Simulation summary

compound  space group  theory  result
LaYCo2Si4  Pm  DFT-r2SCAN  plasma frequency 3.35 eV; √⟨v_F²⟩ 4.34 ×10⁵ m/s; product of electrical resistivity ρ and carrier mean free path λ 19.9 ×10⁻¹⁶ Ω m²; lowest plasma frequency ωp 2.57 eV; ωp,max 4.05 eV; best-axis ρλ 14.0 ×10⁻¹⁶ Ω m²
CuSiAsS  R3m, rhombohedral  DFT-HSE06  lowest Γ-point phonon frequency excluding acoustic modes (imaginary reported as negative) 77.71 1/cm